crystal, symmetry, case, theory, result
Mg2Sc6C, Fm-3m, -, DFT-PBEsol, softest optical mode frequency at q = 0 (negative if unstable) 57.70 cm^-1; directionally averaged linear coefficient of thermal expansion (CTE) at room temperature 9.263 10⁻⁶/K; Grüneisen parameter at room temperature 0.960; heat capacity at constant pressure (300 K) 212.22 J/(mol K); entropy at 298.15 K 257.22 J/(mol K)
LiAgRhF6, P-31c, -, DFT-r2SCAN, formation energy relative to the convex hull 0.0 meV atom⁻¹; E_coh 3.68 eV/atom; total density of states (TDOS) at EF 0.38 per eV per atom; band value of the electronic specific heat coefficient 8.01 mJ/(mol K²); crystallographic density Dx 4.85 g cm⁻³
CdSnGeAsP, P1, -, DFT-r2SCAN, Cv(50 K) 45.5 J/(mol K); Cv(100 K) 81.0 J/(mol K); Cv(200 K) 109.0 J/(mol K); Cv(298 K) 117.0 J/(mol K); Cv(600 K) 122.5 J/(mol K); Cv(1000 K) 124.0 J/(mol K)
Ru3RhGa4, Pmmm, -, DFT-r2SCAN, formation energy relative to the convex hull 3 meV atom⁻¹; E_coh 4.91 eV/atom; total density of states (TDOS) at EF 0.73 per eV per atom; band value of the electronic specific heat coefficient 13.68 mJ/(mol K²); crystallographic density Dx 10.56 g cm⁻³
MoAs2 (molybdenum diarsenide), Cmc21, -, PBEsol+DMFT, electronic specific heat coefficient Cel/T 1.701 mJ/(mol K²)
PtSnMoSe6, P3m1, -, PBEsol+DMFT, electronic specific heat coefficient Cel/T 5.382 mJ/(mol K²)
Ti3VCN3, R3m, "(11-20) surface, 4.4 Å film", PBEsol+DMFT, electronic specific heat coefficient Cel/T 12.176 mJ/(mol K²)
Mg2SSe, I-42d, -, DFT-PBEsol, softest optical mode frequency at q = 0 (negative if unstable) 86.10 cm^-1; directionally averaged linear coefficient of thermal expansion (CTE) at room temperature 4.211 10⁻⁶/K; Grüneisen parameter at room temperature 0.436; heat capacity at constant pressure (300 K) 90.04 J/(mol K); entropy at 298.15 K 118.60 J/(mol K)
Sc2AsP, P4/mmm, -, DFT-r2SCAN, formation energy relative to the convex hull 11 meV atom⁻¹; E_coh 5.21 eV/atom; total density of states (TDOS) at EF 0.11 per eV per atom; band value of the electronic specific heat coefficient 1.04 mJ/(mol K²); crystallographic density Dx 4.13 g cm⁻³
LaTa2O6, C2/m, -, DFT-r2SCAN, formation energy relative to the convex hull 87 meV atom⁻¹; E_coh 7.34 eV/atom; total density of states (TDOS) at EF 0.06 per eV per atom; band value of the electronic specific heat coefficient 1.35 mJ/(mol K²); crystallographic density Dx 7.74 g cm⁻³; E_form (SOC) -3.234 eV/atom
Co2Al9, P21/c, -, "r2SCAN, harmonic, at constant volume", "molar heat capacity at constant volume at 298 K (harmonic, r²SCAN) 240 J/(mol K)"
LaMn6Sn4Ge2, P6/mmm, -, DFT-r2SCAN, formation energy relative to the convex hull 53 meV atom⁻¹; E_coh 3.62 eV/atom; total density of states (TDOS) at EF 0.65 per eV per atom; band value of the electronic specific heat coefficient 20.0 mJ/(mol K²); crystallographic density Dx 7.17 g cm⁻³; E_form (SOC) -0.229 eV/atom